{"formula": "TaRuSi", "sg": "Pnma", "xc": "DFT (r2SCAN)", "stiffness matrix element C11 [GPa]": 403, "stiffness matrix element C12 [GPa]": 196, "stiffness matrix element C13 [GPa]": 165, "stiffness matrix element C22 [GPa]": 354, "stiffness matrix element C23 [GPa]": 210, "stiffness matrix element C33 [GPa]": 446}
{"formula": "Y2BiTeO8", "sg": "Cmmm", "xc": "DFT (r2SCAN)", "PDOS(E_F) of yttrium 4d orbitals per eV per atom of Y": 0.042, "PDOS(E_F) of bismuth 6s orbitals per eV per atom of Bi": 0.39, "PDOS(E_F) of bismuth 6p orbitals per eV per atom of Bi": 0.010, "PDOS(E_F) of tellurium 5s orbitals per eV per atom of Te": 0.009, "PDOS(E_F) of tellurium 5p orbitals per eV per atom of Te": 0.002, "PDOS(E_F) of oxygen 2p orbitals per eV per atom of O": 0.13}
{"formula": "Fe5Co6Rh", "sg": "Cmmm", "xc": "DFT (r2SCAN)", "worst-axis resistivity scaling figure of merit ρ_0 × λ [×10⁻¹⁶ Ω m²]": 17.7, "current spin polarization [%]": 71}
{"formula": "La21Co8Sn7C12", "sg": "Fm-3m", "xc": "DFT (r2SCAN)", "density of states at the Fermi level with spin-orbit coupling [per eV per atom]": 0.52}
{"formula": "CaAg2Zn3", "sg": "P6/mmm", "xc": "DFT (r2SCAN)", "modulus of rigidity (G) [GPa]": 32.4, "Young's modulus of elasticity [GPa]": 85.0, "negative ratio of transverse to axial strain": 0.31, "density ρ [g/cm³]": 6.79, "bulk modulus B [GPa]": 75.0, "universal anisotropy": 0.15}
{"formula": "LaBiAl2O6", "sg": "Imm2", "xc": "DFT (r2SCAN)", "largest longitudinal piezoelectric stress constant [C/m²]": 3.49, "maximum d_33 over all directions [pC/N]": 18.9, "highest shear-mode piezoelectric charge coefficient [pC/N]": 38.1, "absolute hydrostatic piezoelectric constant d_h [pC/N]": 13.3, "highest longitudinal piezoelectric coefficient g [mV m/N]": 35.0, "maximum piezoelectric coupling k² for the thickness mode [%]": 10.8}
{"formula": "Ga6Al2N5As3", "sg": "P1", "case": "neutral H at an interstitial site, 32-atom cell, from the pure elements", "xc": "DFT (PBEsol)", "remark": "doubtful: it relaxed to a cell whose proportions differ from the given one's by over 8%", "E_form [eV]": 0.27}
{"formula": "RbBSe3", "sg": "P21/c", "xc": "hybrid DFT (HSE06)", "calculated minimum direct band gap [eV]": 2.63}
{"formula": "cubic perovskite KMgF3", "experiment": "Poisson's ratio 0.234 (cubic perovskite, 298 K, Hill average of single-crystal elastic constants, ultrasonic pulse), longitudinal speed of sound 6.669 km/s (cubic perovskite, 293 K, Hill average of single-crystal elastic constants, ultrasonic pulse), transverse speed of sound 3.934 km/s (cubic perovskite, 293 K, Hill average of single-crystal elastic constants, ultrasonic pulse), Debye temperature 556.5 K (cubic perovskite, 293 K, from elastic constants, from room-temperature elastic constants, Hill average, ultrasonic pulse)", "xc": "PET-OMAD-S (machine-learned potential)", "Poisson's ratio (Hill)": 0.237, "longitudinal wave speed c_L in a polycrystal [km s⁻¹]": 6.512, "isotropic aggregate V_S [km s⁻¹]": 3.824, "Debye temperature from elastic wave velocities [K]": 540.6}
{"formula": "LaNi3Pd2", "sg": "P6/mmm", "xc": "DFT (r2SCAN)", "modulus of rigidity (G) [GPa]": 52.9, "Young's modulus of elasticity [GPa]": 141, "negative ratio of transverse to axial strain": 0.33, "density ρ [g/cm³]": 9.15, "bulk modulus B [GPa]": 137, "universal anisotropy": 0.17}
{"formula": "Mg2CdSe3", "sg": "Cc", "xc": "DD-RSH-CAM", "calculated fundamental gap at the DD-RSH-CAM level [eV]": 3.61}
{"formula": "KNpPo2", "sg": "R-3m", "xc": "r2SCAN+rVV10", "energy of cohesion [eV/atom]": 3.84, "density ρ [g/cm³]": 7.34, "spin-orbit-corrected formation energy per atom [eV/atom]": -0.967}
{"formula": "ScPd2Al", "sg": "P63/mmc", "xc": "DFT (r2SCAN)", "ΔH_f [eV/atom]": -0.92}
{"formula": "Mo9NiSi6", "sg": "C2", "case": "neutral Mo vacancy (6-fold site), 32-atom cell, from the pure elements", "xc": "DFT (PBEsol)", "E_form [eV]": 0.67}
{"formula": "ZnPdF6", "sg": "R-3", "case": "In at the Zn position", "xc": "r2SCAN with HSE06 band edges", "remark": "further charges may be stable", "(+/0) CTL above the VBM [eV]": 2.43, "(+/0) CTL below the CBM [eV]": 1.43}
{"formula": "Ca4Te2SeS", "sg": "P2/m", "xc": "r2SCAN+rVV10", "5s orbital population per Te atom (occupied states)": 1.8, "occupied Te 5s band centre relative to the VBM [eV]": -10.12, "5p orbital population per Te atom (occupied states)": 5.4, "occupied Te 5p band centre relative to the VBM [eV]": -1.65, "4p orbital population per Se atom (occupied states)": 5.4, "occupied Se 4p band centre relative to the VBM [eV]": -2.35}
{"formula": "YSc2Au", "sg": "Cmcm", "xc": "DFT (r2SCAN)", "worst-axis resistivity scaling figure of merit ρ_0 × λ [×10⁻¹⁶ Ω m²]": 98.7, "current spin polarization [%]": 11}
{"formula": "AgMnOS", "sg": "P4/nmm", "xc": "DFT (r2SCAN)", "ΔH_f [eV/atom]": -1.02}
{"formula": "hexagonal LaBr3", "xc": "r2SCAN+rVV10", "per-axis rms displacement of La atoms from equilibrium at 0 K [angstrom]": 0.038, "per-axis rms displacement of Br atoms from equilibrium at 0 K [angstrom]": 0.047}
{"formula": "Tl-2212 (Ba2CaCu2Tl2O8)", "case": "at 12 GPa", "xc": "DFT (r2SCAN)", "(V − V_0)/V_0 [%]": -9.453}
{"formula": "Mg3ZnTe4", "sg": "P-43m", "xc": "r2SCAN and r2SCAN+rVV10", "remark": "signs depend on the cell's orientation", "electronic contribution to the Pockels coefficient r41 [pm/V]": -2.04}
{"formula": "C3H18ClLaNO13P3", "sg": "Cc", "xc": "r2SCAN+rVV10", "modulus of rigidity (G) [GPa]": 15.9, "Young's modulus of elasticity [GPa]": 40.4, "negative ratio of transverse to axial strain": 0.28, "density ρ [g/cm³]": 2.38, "bulk modulus B [GPa]": 28.6, "universal anisotropy": 1.2}
{"formula": "Sr2Pt3Al8", "sg": "P42/nmc", "xc": "DFT (r2SCAN)", "closest Pt–Al contact distance [angstrom]": 2.53, "closest Sr–Al contact distance [angstrom]": 3.14}
{"formula": "HfInSe2", "sg": "R3m", "case": "neutral Hf vacancy, 28-atom cell", "xc": "DFT (PBEsol)", "mean density of states in a window of roughly ±0.4 eV centred on E_F [states/eV per atom]": 0.283}
{"formula": "In2MnZnF6", "sg": "Fm-3m", "case": "+2% biaxial strain in the (110) plane, other dimensions held", "xc": "PBEsol+DMFT", "largest local d moment surviving at long times in the paramagnet [Bohr magnetons]": 4.919, "instantaneous d-shell moment (maximum over sites) [Bohr magnetons]": 4.927}
{"formula": "zircon-type ZrSiO4", "case": "+1.5% biaxial strain in the (110) plane", "experiment": "unstrained ZrSiO4 (zircon, I41/amd): electronic permittivity 3.84 (at optical frequencies, approximate), refractive index 1.92 (at 589 nm, 298 K)", "xc": "r2SCAN+D3(BJ)", "minimum optical phonon frequency ω_min at the Γ point (imaginary modes negative) [1/cm]": 141.6, "average ε_∞": 3.898, "direction-averaged n(0)": 1.974}
{"formula": "CaAlH5", "sg": "P21/c", "xc": "DFT (r2SCAN)", "ω_LO,max [1/cm]": 1804}
{"formula": "CaCu2O3", "sg": "Pmmn", "xc": "DFT (r2SCAN)", "volume per atom [Å³ per atom]": 12.2}
{"formula": "NiMn2V3(PO4)6", "sg": "R3", "xc": "r2SCAN+U", "m*_DOS (electrons) [m0]": 20, "N_C (300 K) [cm^-3]": 2.2e+21, "gap to the next-higher conduction band in the same spin channel [eV]": 0.00, "separation between E_c↑ and E_c↓ [eV]": 0.00, "hole DOS effective mass [m0]": 15, "hole effective density of states (Nv) at 300 K [cm^-3]": 1.4e+21}
{"formula": "Ba2Al2O5", "sg": "Imma", "xc": "hybrid DFT (HSE06)", "calculated bandgap [eV]": 4.17}
{"formula": "Ag2Mn3V3O12", "sg": "C2/c", "xc": "r2SCAN+U", "effective mass of holes in the c direction [m0]": 2.8, "m_h* (⊥ bc plane) [m0]": 15, "hole effective mass along b [m0]": 16}
{"formula": "AsS2", "sg": "C2/m", "case": "-1% uniaxial strain along [010]", "xc": "GW (G0W0@r2SCAN)", "calculated E_g^dir [eV]": 2.144}